HSE gives CuMnCl5 (space group C2/c, no. 15) a maximum absolute local magnetic moment on Mn (atomic-sphere integration) of 3.77 μB, a maximum absolute local magnetic moment on Cu (atomic-sphere integration) of 0.65 μB and a maximum absolute local magnetic moment on Cl (atomic-sphere integration) of 0.12 μB.
r²SCAN+rVV10 predicts that Sr3(SH)4S (space group P-3m1, no. 164) has a CBM effective mass of 0.86 m0.
r²SCAN+U+rVV10 predicts that MnIrCl6 (space group C2, no. 5) has a net magnetic moment μ of 0.50 Bohr magnetons per atom.
r²SCAN+rVV10 gives BiInO3(110) grown on Mg2NF(001) a work of separation W_sep of 1.03 J m⁻², a shortest nearest-neighbor distance across the interface of 1.97 Å and a dipole-induced potential shift at the interface of -0.23 eV.
r²SCAN+rVV10 predicts that Sr3Au4Bi2 (space group C2/m, no. 12) has a stiffness matrix element C11 of 77.2 GPa, a stiffness matrix element C12 of 51.3 GPa, a stiffness matrix element C13 of 32.9 GPa, a stiffness matrix element C22 of 114 GPa, a stiffness matrix element C23 of 48.3 GPa and a stiffness matrix element C33 of 75.8 GPa.
r²SCAN + spin-orbit coupling gives mobile electrons in zirconium tritelluride (space group P21/m, no. 11) (remark: The undoped crystal's own electrons and holes change the coefficient by 10 μV/K or more up to 10²¹ per cm³ at 300 K, up to 10²¹ at 600 K and up to 10²¹ at 900 K, and the second set's often at heavier doping and lower temperature too. Those values hang on the overlap, and on giving electrons and holes the same relaxation time. r2SCAN can close a real gap. HSE06 gives these bands no gap) a Seebeck coefficient at room temperature and a carrier concentration of 1e+18 cm⁻³ of -19 μV/K, a Seebeck coefficient at room temperature and a carrier concentration of 1e+19 cm⁻³ of -19 μV/K, a Seebeck coefficient at room temperature and a carrier concentration of 1e+20 cm⁻³ of -18 μV/K and a Seebeck coefficient at room temperature and a carrier concentration of 1e+21 cm⁻³ of -10 μV/K.
r²SCAN+rVV10 predicts that Er5C2Br9 (space group P21/c, no. 14) has a CBM effective mass of 6.40 m0.
r²SCAN+rVV10 with HSE06 band edges predicts that an InGaO3(0001)/WS2(0001) junction has a valence band discontinuity ΔE_v (positive if higher in InGaO3) of -3.93 eV and a conduction band discontinuity ΔE_c (positive if higher in InGaO3) of -2.14 eV.
rVV10 predicts that C10H4F3NO2S (space group P21/c) (at 8 GPa) has a calculated E_g^dir of 2.543 eV.
r²SCAN+SOC predicts that stannous telluride (space group Pnma, no. 62) (pressurized to 3 GPa) has an electronic DOS in a window of about ±0.2 eV centered on the Fermi energy of 0.044 states/eV per atom.
r²SCAN predicts that In2MoO6 (space group P42/mnm, no. 136) has an In 5s orbital occupancy per atom of 0.5, a centre of gravity of the occupied In 5s states with respect to the top of the valence band of -5.23 eV, an In 5p orbital occupancy per atom of 0.6, a centre of gravity of the occupied In 5p states with respect to the top of the valence band of -3.59 eV, a Mo 4d orbital occupancy per atom of 3.2 and a centre of gravity of the occupied Mo 4d states with respect to the top of the valence band of -4.44 eV.
r²SCAN+U gives MgMnV2O6 (space group Cm, no. 8) an electron m* (∥ b) of 9.7 m0 and an electron m* at 16° relative to [101] of 41 m0.
r²SCAN predicts that zincblende indium monophosphide (space group F-43m, no. 216) (biaxially strained by -1% in the (110) plane) has a wavenumber of the lowest-lying optical phonon at the Brillouin zone centre (negative if imaginary) of 299.7 1/cm.
r²SCAN predicts that Ca2IrB10 (space group Pbam, no. 55) has a K_0 of 173 GPa.
r²SCAN predicts that Ti3Ta3N (space group Fd-3m, no. 227) has an ε_1 at 633 nm of 1.1 and an ε″(633 nm) of 27.
r²SCAN+U predicts that Ni2Pt3O8 (space group C2/m, no. 12) has an electron density-of-states effective mass of 3.7 m0, an effective DOS N_c (T = 300 K) of 1.8e+20 cm⁻³, an energy difference from the first conduction band to the next with the same spin of 0.46 eV, a hole effective mass of 1.8 m0, a valence-band density-of-states effective mass of 2.0 m0 and an effective valence band density of states (300 K) of 7e+19 cm⁻³.